Simulation summary

1. MnAl [Pmma], (100) surface, ending in MnAl over MnAl: r2SCAN outer atoms move out from slab middle (Al) 0.13 Å, outer atoms move out from slab middle (Mn) 0.02 Å
2. GaMg₂PN₄ [Pmn2₁]: r2SCAN mean Bader basin volume (Mg) 5.1 Å³, mean Bader basin volume (Ga) 9.6 Å³, mean Bader basin volume (P) 3.6 Å³, mean Bader basin volume (N) 16.1 Å³
3. RhZr₁₀Sb₅ [I422]: r2SCAN states at the Fermi level 0.65 per eV per atom
4. oP10-iron tetraboride: r2SCAN+rVV10 density of states within about 0.2 eV of the Fermi level 0.355 states/eV per atom
5. Zn₅Pt₂Sc₄ [P2/m]: r2SCAN elastic constant (C46) -5.6 GPa
6. ZnAg₂SiO₄ [Pc], holes: HSE06 with spin–orbit coupling Seebeck coefficient at 300 K (doping 1e+18 per cm³) 756 μV/K, Seebeck coefficient at 300 K (doping 1e+19 per cm³) 558 μV/K, Seebeck coefficient at 300 K (doping 1e+20 per cm³) 361 μV/K, Seebeck coefficient at 300 K (doping 1e+21 per cm³) 172 μV/K
7. cubic Cu₃Au(111) on an orthorhombic IrSi(010) substrate: r2SCAN+rVV10 work of separation 3.16 J/m², shortest distance across 2.26 Å, contact potential -0.20 eV
8. Ti10In3Sb3 [P-62m]: r2SCAN interband ε2 (0.5 eV) 50, interband ε2 (0.75 eV) 34, interband ε2 (1 eV) 33, interband ε2 (1.25 eV) 37, interband ε2 (1.5 eV) 29, interband ε2 (2 eV) 18
9. GaPSe2S2 [P1]: r2SCAN (remark: signs depend on the cell's orientation) second-harmonic coefficient (d23) -3.47 pm/V, second-harmonic coefficient (d22) 2.82 pm/V, second-harmonic coefficient (d33) -2.66 pm/V, second-harmonic coefficient (d12) 0.36 pm/V
10. Ti5WIr4 [P4/mmm]: r2SCAN mean Bader charge (Ti) 1.48 e, mean Bader charge (W) -1.09 e, mean Bader charge (Ir) -1.57 e
11. SbN₂F₅ [Immm], (001) slab, terminated by 2 F, with SbN₂F beneath, from the bulk band edges: r2SCAN+rVV10 surface ionization energy 10.77 eV
12. MnRb₂O₃ [Cmcm]: r2SCAN+U energy above hull 39 meV/atom, density 4.52 g/cm³
13. Ba₂CN₂Cl₂ [C2/m]: r2SCAN+rVV10 distance to the next valence band 0.00 eV
14. InNiKCl₆ [P312]: r2SCAN+U+rVV10 electron mass (in the ab plane) 23 m_e, electron mass (along c) 14 m_e
15. Sr2BiHfO6 [P21/c]: r2SCAN site moments (Bi) 0.04 μB
16. MoMnInScO₆ [R3]: PBEsol+DMFT largest lasting moment of a d shell in the paramagnet 4.792 μB, largest instantaneous moment of a d shell 4.814 μB
17. AlMn₃As₃ [C222₁]: r2SCAN+rVV10 net moment 0.14 μB/atom
18. Bi₂S₂BrCl [Pmm2]: r2SCAN+rVV10 electron mass within layers 0.19 m_e, electron density of states mass 0.92 m_e, effective density of conduction states at 300 K 2.2e+19 per cm³, distance to the next conduction band 0.01 eV, hole mass 0.95 m_e, hole mass within layers 0.88 m_e
19. ReAg₃Cl₂F₆ [C2/m]: r2SCAN quadrupole coupling size (Cl) 16.9 MHz, highest NQR line (Cl) 9.59 MHz
20. V5W4Rh [P4/mmm]: r2SCAN interband ε2 (3 eV) 21, interband ε2 (5 eV) 18
21. BaMo₄O₁₆P₂ [I4̄2m], vacancy on the oxygen sublattice, lattice site 8i, frac. coords [0.13, 0.13, 0.59]: r2SCAN with HSE06 band edges emission width at 300 K (electron capture at charge +1) 0.64 eV
22. MAX-phase chromium aluminum carbide: r2SCAN nearest neighbours (Cr–C) 1.98 Å, nearest neighbours (Cr–Al) 2.67 Å
23. Au₂La₂SbP [P3m1]: AM05 energy of formation -0.95 eV/atom
24. Sn₂ScY₃ [Ibam]: r2SCAN field gradient Vzz (Sc) -1.84 ×10²¹ V/m², field gradient's asymmetry (Sc) 0.51, quadrupole coupling size (Sc) 9.81 MHz, highest NQR line (Sc) 2.05 MHz, field gradient Vzz (Sn) 2.70 ×10²¹ V/m², field gradient's asymmetry (Sn) 0.22